[DFT (r2SCAN)] orthorhombic Th3AuC (Cmcm, orthorhombic): nearest neighbours (Th–C) = 2.57 Å, nearest neighbours (Th–Au) = 3.15 Å
[DFT (r2SCAN)] monoclinic Ba8PtSi2O14 (C2/m, monoclinic): nearest neighbours (Si–O) = 1.63 Å, nearest neighbours (Pt–O) = 2.05 Å, nearest neighbours (Ba–O) = 2.57 Å
[r2SCAN+U+rVV10] MnInBr3 (Pnma): nearest neighbours (Mn–Br) = 2.61 Å, nearest neighbours (In–Br) = 3.19 Å
[r2SCAN+rVV10] orthorhombic C18H4F10O6 (Aea2, orthorhombic): nearest neighbours (C–H) = 1.08 Å, nearest neighbours (C–C) = 1.20 Å, nearest neighbours (C–O) = 1.20 Å, nearest neighbours (C–F) = 1.33 Å
[DFT (r2SCAN)] MnPt2Ag (P4/mmm): nearest neighbours (Mn–Pt) = 2.68 Å, nearest neighbours (Ag–Ag) = 2.82 Å
[DFT (r2SCAN)] orthorhombic LaAu3Zn2 (Cmcm, orthorhombic): nearest neighbours (Au–Zn) = 2.55 Å, nearest neighbours (La–Au) = 3.17 Å
[DFT (r2SCAN)] tetragonal HfPt6Sn (P4/mmm, tetragonal): nearest neighbours (Hf–Pt) = 2.81 Å, nearest neighbours (Pt–Pt) = 2.81 Å, nearest neighbours (Pt–Sn) = 2.84 Å
[DFT (r2SCAN)] monoclinic Na2CePrS4 (P2/m, monoclinic): nearest neighbours (Ce–S) = 2.87 Å, nearest neighbours (Pr–S) = 2.87 Å, nearest neighbours (Na–S) = 2.97 Å
[r2SCAN+U] Na2VCl6 (P21/c): nearest neighbours (V–Cl) = 2.30 Å, nearest neighbours (Na–Cl) = 2.80 Å
[DFT (r2SCAN)] tetragonal Pt12GaSn3 (P4/mmm, tetragonal): nearest neighbours (Pt–Ga) = 2.75 Å, nearest neighbours (Pt–Pt) = 2.75 Å, nearest neighbours (Pt–Sn) = 2.83 Å
[DFT (r2SCAN)] Pb2Cu7(AsO4)6 (P-1): nearest neighbours (As–O) = 1.67 Å, nearest neighbours (Cu–O) = 1.91 Å, nearest neighbours (Pb–O) = 2.48 Å
[DFT (r2SCAN)] tetragonal BaCu4SeS2 (P4/mmm, tetragonal): nearest neighbours (Cu–S) = 2.34 Å, nearest neighbours (Cu–Se) = 2.55 Å, nearest neighbours (Ba–S) = 3.29 Å
[DFT (r2SCAN)] tetragonal TiNi12 (I4/mmm, tetragonal): nearest neighbours (Ni–Ni) = 2.30 Å, nearest neighbours (Ti–Ni) = 2.79 Å
[r2SCAN+rVV10] RbPbLaCl6 (P-31c): nearest neighbours (La–Cl) = 2.80 Å, nearest neighbours (Pb–Cl) = 2.89 Å, nearest neighbours (Rb–Cl) = 3.25 Å
[r2SCAN+rVV10] Bi2TeI (R-3m): nearest neighbours (Bi–Bi) = 3.03 Å, nearest neighbours (Bi–Te) = 3.04 Å, nearest neighbours (Bi–I) = 3.28 Å
[DFT (r2SCAN)] orthorhombic Sr2IrO5 (Pnma, orthorhombic): nearest neighbours (Ir–O) = 1.86 Å, nearest neighbours (Sr–O) = 2.45 Å
[DFT (r2SCAN)] VCrIr3 (P-1): nearest neighbours (V–Ir) = 2.57 Å, nearest neighbours (Cr–Ir) = 2.59 Å
[DFT (r2SCAN)] scheelite-type sodium periodate: nearest neighbours (I–O) = 1.78 Å, nearest neighbours (Na–O) = 2.52 Å
[r2SCAN+rVV10] orthorhombic Rb4PbP2S8 (Ibam, orthorhombic): nearest neighbours (P–S) = 2.03 Å, nearest neighbours (Pb–S) = 3.11 Å, nearest neighbours (Rb–S) = 3.21 Å
[DFT (r2SCAN)] orthorhombic WCo2B4 (Immm, orthorhombic): nearest neighbours (B–B) = 1.78 Å, nearest neighbours (Co–B) = 2.01 Å, nearest neighbours (W–B) = 2.34 Å
[DFT (r2SCAN)] tetragonal Sc2WRh5B2 (P4/mbm, tetragonal): nearest neighbours (Rh–B) = 2.18 Å, nearest neighbours (W–Rh) = 2.67 Å, nearest neighbours (Sc–B) = 2.71 Å
[DFT (r2SCAN)] double perovskite LiSm2OsO6: nearest neighbours (Os–O) = 1.96 Å, nearest neighbours (Li–O) = 2.05 Å, nearest neighbours (Sm–O) = 2.31 Å
[DFT (r2SCAN)] orthorhombic tricalcium phosphate (Ca3(PO4)2) (Amm2, orthorhombic): nearest neighbours (P–O) = 1.51 Å, nearest neighbours (Ca–O) = 2.26 Å
[DFT (r2SCAN)] tetragonal Ta5W4Rh (P4/mmm, tetragonal): nearest neighbours (Ta–W) = 2.76 Å, nearest neighbours (Ta–Rh) = 2.78 Å
[r2SCAN+rVV10] CaLaTe2 (P4/mmm): nearest neighbours (Ca–Te) = 3.20 Å, nearest neighbours (La–Te) = 3.20 Å
[DFT (r2SCAN)] Sc3CoIn2 (P4/mmm): nearest neighbours (Sc–Co) = 2.76 Å, nearest neighbours (Sc–In) = 3.10 Å
[DFT (r2SCAN)] NbTcP (Pnma): nearest neighbours (Tc–P) = 2.38 Å, nearest neighbours (Nb–P) = 2.69 Å
[DFT (r2SCAN)] LaCuAsP (Imm2): nearest neighbours (Cu–P) = 2.34 Å, nearest neighbours (As–P) = 2.36 Å, nearest neighbours (La–Cu) = 3.11 Å
[r2SCAN+rVV10] orthorhombic thulium(III) telluride (Tm2Te3) (Fddd, orthorhombic): nearest neighbours (Tm–Te) = 3.01 Å
[DFT (r2SCAN)] orthorhombic CaMg2In (Pmmn, orthorhombic): nearest neighbours (Mg–In) = 3.03 Å, nearest neighbours (Ca–In) = 3.32 Å
[DFT (r2SCAN)] rock-salt InAs (Fm-3m): nearest neighbours (In–As) = 2.84 Å
[DFT (r2SCAN)] tetragonal SrTiPd6 (P4/mmm, tetragonal): nearest neighbours (Pd–Pd) = 2.70 Å, nearest neighbours (Ti–Pd) = 2.70 Å, nearest neighbours (Sr–Pd) = 2.87 Å